Calculated properties

With GGA-PBE, we obtain for RbLi5O2F2 in C222 a unit cell volume (40 atoms) of 455.2 Å³.
Calculations on Ti2CSn MAX phase in P63/mmc with r²SCAN yield a unit cell volume of 119.4 Å³ and a number of atoms in the cell of 8.